Simulation summary

crystal & symmetry & method & DOS(E$_F$) [per eV per atom] \\
\hline
K$_2$UOs$_3$O$_{12}$ & C2, monoclinic & DFT (r2SCAN) & 0.35 \\
Y$_3$FeCo$_6$Ni$_2$ & R-3m, rhombohedral & DFT (r2SCAN) & 0.79 \\
NiRh$_4$Ir$_2$Pt$_2$ & C2/m, monoclinic & DFT (r2SCAN) & 1.14 \\
La$_2$CuGe$_3$ & Fmmm, orthorhombic & DFT (r2SCAN) & 0.32 \\
Ca$_2$AgAu & P2$_1$/m, monoclinic & DFT (r2SCAN) & 0.62 \\
HfCoCuIn & F-43m, cubic & DFT (r2SCAN) & 0.32 \\
BaRhAl & Pnma, orthorhombic & DFT (r2SCAN) & 0.62 \\
Ca$_2$Mn$_2$Ni$_{15}$ & R-3m, rhombohedral & DFT (r2SCAN) & 0.94 \\
Mn$_3$Co$_2$RhAs$_3$ & Amm2, orthorhombic & DFT (r2SCAN) & 0.36 \\
Pd$_3$PtAl$_3$Ge & R3, rhombohedral & DFT (r2SCAN) & 0.22 \\
YNb$_2$Ga$_2$ & I4/mmm, tetragonal & DFT (r2SCAN) & 1.02 \\
Y2AlSi2 & P4/mbm & DFT (r2SCAN) & 0.28 \\